We ran r2SCAN meta-GGA on Sr24Hf3SiO32 (space group Pm-3m) and found that its magnetic moment per formula unit is 0.00 μB.
When intermetallic PrCuAl2 (space group R-3m) is calculated with r2SCAN meta-GGA (remark: 4f moments left out), the net magnetic moment is 0.00 μB/formula unit.
When Th3Si3Br2 (space group C2/m) is calculated with r²SCAN+rVV10, the total magnetic moment is 0.00 μB per formula unit.
When BeSnF4 (beryllium tin fluoride) (space group P21/m) is calculated with HSE06+D3, the total magnetic moment is 0.00 μB/formula unit.
We ran r2SCAN meta-GGA on lead-tin yellow type I (Pb2SnO4) (space group P42/mbc) and found that its total spin moment is 0.00 μB/formula unit.
We ran DFT-LDA on Zr4IrPt3Au4 (space group Amm2) and found that its magnetic moment is 0.00 μB/formula unit.
When La4Cu2O9 (lanthanum copper oxide) (space group Pbcn) is calculated with r²SCAN+U, the net moment per formula unit is 0.00 μB.
We ran r²SCAN+U on La2NiRuO6 (lanthanum nickel ruthenium oxide) (space group P21/c) and found that its total spin moment is 0.00 μB/formula unit.
We ran r2SCAN meta-GGA on galena (lead sulfide) (space group Fm-3m) and found that its magnetic moment is 0.00 μB/formula unit.
We ran r²SCAN+rVV10 on Sb4Si3O12 (space group I-43d) and found that its total magnetic moment is 0.00 μB/formula unit.
We ran TASK on intermetallic Fe2Pt2Al (space group C2/m) (remark: another spin order may be lower) and found that its total magnetic moment is 6.47 μB per formula unit.
We ran rVV10 on 3R-cuprous chromite (remark: in its own antiferromagnetic order) and found that its total magnetic moment is 0.00 μB per formula unit.
We ran r2SCAN meta-GGA on FeCo5Ga6 (space group Immm) and found that its total spin moment is 0.00 μB per formula unit.
We ran revPBE on La2ScRuO6 (lanthanum scandium ruthenium oxide) (space group Fm-3m) (remark: another spin order may be lower) and found that its magnetic moment per formula unit is 1.00 μB.
When NaPS3 (space group R3c) is calculated with r2SCAN meta-GGA, the total magnetization per formula unit is 0.00 Bohr magnetons.
When LiHfPd2Sb2 (space group I-42d) is calculated with GGA-PBE, the magnetic moment per formula unit is 0.00 μB.